Sr8Al3 (P-1)
functional: r2SCAN
energy above hull (E_hull): 30 meV atom⁻¹
cohesive energy Ec: 2.40 eV/atom
DOS at the Fermi level: 0.21 per eV per atom
unrenormalized Sommerfeld coefficient γ0: 5.4 mJ/(mol K²)
volumetric mass density: 2.99 g/cc

Ni4Ag3 (I4/mmm)
functional: PBEsol+DMFT
Sommerfeld constant: 81.69 mJ/(mol K²)

NaTiVS4 (Cm)
functional: r2SCAN
constant-volume heat capacity (Cv, 50 K): 33.6 J/(mol K)
constant-volume heat capacity (Cv, 100 K): 87.5 J/(mol K)
constant-volume heat capacity (Cv, 200 K): 140.7 J/(mol K)
constant-volume heat capacity (Cv, 298 K): 157.5 J/(mol K)
constant-volume heat capacity (Cv, 600 K): 170.1 J/(mol K)
constant-volume heat capacity (Cv, 1000 K): 172.9 J/(mol K)

TaMoRh6 (P-6m2)
functional: r2SCAN
energy above hull (E_hull): 7 meV atom⁻¹
cohesive energy Ec: 6.23 eV/atom
DOS at the Fermi level: 0.60 per eV per atom
unrenormalized Sommerfeld coefficient γ0: 11.36 mJ/(mol K²)
volumetric mass density: 13.06 g/cc
formation enthalpy with spin-orbit coupling: -0.448 eV/atom

AgCoS2 (P63/mmc)
functional: r2SCAN
constant-volume heat capacity (Cv, 50 K): 22.0 J/(mol K)
constant-volume heat capacity (Cv, 100 K): 43.6 J/(mol K)
constant-volume heat capacity (Cv, 200 K): 74.8 J/(mol K)
constant-volume heat capacity (Cv, 298 K): 86.8 J/(mol K)
constant-volume heat capacity (Cv, 600 K): 96.4 J/(mol K)
constant-volume heat capacity (Cv, 1000 K): 98.4 J/(mol K)

Rh3Zn2Sb (P-3m1)
functional: PBEsol+DMFT
Sommerfeld constant: 7.710 mJ/(mol K²)

GaAl2N2Sb (P21)
functional: PBEsol
softest optical mode frequency at q = 0 (negative if unstable): 97.60 cm⁻¹
linear CTE α_avg (300 K): 4.862 ppm/°C
Grüneisen coefficient at a temperature of 300 K: 0.826
Cp(300 K): 118.14 J/(mol K)
standard entropy at 298.15 K: 125.88 J/(mol K)

YCo2B2 (Fddd)
functional: PBEsol+DMFT
Sommerfeld constant: 5.680 mJ/(mol K²)

Nb2W (I4/mmm), (001) surface plane, thickness t = 4.9 Å
functional: PBEsol+DMFT
Sommerfeld constant: 10.662 mJ/(mol K²)

NaCrSeS (R3m)
functional: r2SCAN
lattice vibrational entropy at 50 K: 7.6 J/(mol K)
lattice vibrational entropy at 100 K: 32.4 J/(mol K)
lattice vibrational entropy at 200 K: 81.6 J/(mol K)
lattice vibrational entropy at 298 K: 117.2 J/(mol K)
lattice vibrational entropy at 600 K: 184.0 J/(mol K)
lattice vibrational entropy at 1000 K: 234.0 J/(mol K)

NiAl3 (Cmcm)
functional: r2SCAN
energy above hull (E_hull): 47 meV atom⁻¹
cohesive energy Ec: 4.22 eV/atom
DOS at the Fermi level: 0.29 per eV per atom
unrenormalized Sommerfeld coefficient γ0: 2.76 mJ/(mol K²)
volumetric mass density: 4.02 g/cc
lab value: NiAl3 (Pnma): density 3.957 g/cm³ (X-ray)

Ba3Mn2O6 (I4/mmm)
functional: r²SCAN+U
constant-volume heat capacity (Cv, 50 K): 47 J/(mol K)
constant-volume heat capacity (Cv, 100 K): 121 J/(mol K)
constant-volume heat capacity (Cv, 200 K): 208 J/(mol K)
constant-volume heat capacity (Cv, 298 K): 240 J/(mol K)
constant-volume heat capacity (Cv, 600 K): 265 J/(mol K)
constant-volume heat capacity (Cv, 1000 K): 271 J/(mol K)